Computed values

Crystal, Space group, Theory, Result
Na₂Pd₂Sb, "Cmce, no. 64", r2SCAN+rVV10, volume of the conventional unit cell 446.0 Å³; number of atoms in the cell 20; volume per atom 22.30 Å³
Ni₃N₄, "Fd3̄m, no. 227", optB88-vdW+U, volume of the conventional unit cell 481.0 Å³; number of formula units Z 8
Ba₂Pt₅Cu₅, "Pmmm, no. 47", r2SCAN, volume of the conventional unit cell (12 atoms) 212.6 Å³
scheelite-type scandium orthovanadate, "I4₁/a, no. 88", PET-OMAD-S (machine-learned potential), volume of the conventional unit cell (24 atoms) 246.6 Å³
K₃HS₂O₈, "C2/c, no. 15", r2SCAN, volume of the conventional unit cell 787.4 Å³; number of atoms in the cell 56
TiNiSi₂, "Pmmn, no. 59", PBEsol, volume of the conventional unit cell 104.5 Å³; number of formula units Z 2
C₁₀H₁₅N₃O₈, "P1, no. 1", r2SCAN+D3(BJ), volume of the conventional unit cell (Z = 1) 301.6 Å³
perchlorate of potash, "F4̄3m, no. 216", HSE06, volume of the conventional unit cell (24 atoms) 436.6 Å³